DFT results

In1 P1 Si1 in #160 by PET-OMAD-S (machine-learned potential) -> lowest zone-center optical phonon frequency (negative if imaginary) 46.47 cm-1, average linear thermal expansion coefficient at 300 K 4.539 ×10⁻⁶ K⁻¹, linear thermal expansivity normal to the c-axis at 300 K 1.047 ×10⁻⁶ K⁻¹, c-axis coefficient of thermal expansion (CTE) at 300 K 11.52 ×10⁻⁶ K⁻¹, Grüneisen constant γ at 300 K 0.614, C_p at 300 K 65.79 J/(mol K)
Ag1 Am1 Ra1 Te3 in #63 by r2SCAN+rVV10 -> energy above the ground-state hull 0.0 meV/atom, cohesive energy E_c 3.82 eV atom⁻¹, DOS(E_F) 0.51 per eV per atom, γ_bare 7.14 mJ/(mol K²), ρ 7.84 g/cm³, DFT+SOC formation energy -1.336 eV atom⁻¹
Se2 Te2 Ti1 Zr1 in #156, at 3 GPa by PBEsol+DMFT -> Sommerfeld coefficient 4.932 mJ/(mol K²)
Cu2 Ga2 Pd1 Pt1 Ti2 in #115 by DFT (r2SCAN) -> energy above the ground-state hull 39 meV/atom, cohesive energy E_c 4.63 eV atom⁻¹, DOS(E_F) 0.40 per eV per atom, γ_bare 7.60 mJ/(mol K²), ρ 9.68 g/cm³, DFT+SOC formation energy -0.551 eV atom⁻¹
La6MgGa2 in Immm by DFT (r2SCAN) -> energy above the ground-state hull 47 meV/atom, cohesive energy E_c 3.76 eV atom⁻¹, DOS(E_F) 1.10 per eV per atom, γ_bare 23.31 mJ/(mol K²), ρ 5.56 g/cm³
P1 Sc4 Te3 in #65 by DFT (r2SCAN) -> energy above the ground-state hull 44 meV/atom, cohesive energy E_c 4.72 eV atom⁻¹, DOS(E_F) 0.49 per eV per atom, γ_bare 9.28 mJ/(mol K²), ρ 5.17 g/cm³, DFT+SOC formation energy -1.427 eV atom⁻¹
C4 La2 Ni1 in #72 by DFT (r2SCAN) -> energy above the ground-state hull 68 meV/atom, cohesive energy E_c 6.41 eV atom⁻¹, DOS(E_F) 0.26 per eV per atom, γ_bare 4.27 mJ/(mol K²), ρ 5.98 g/cm³
Fe6 Ga1 Sc12 in #204 by DFT (r2SCAN) -> energy above the ground-state hull 112 meV/atom, cohesive energy E_c 4.22 eV atom⁻¹, DOS(E_F) 0.88 per eV per atom, γ_bare 39.3 mJ/(mol K²), ρ 4.25 g/cm³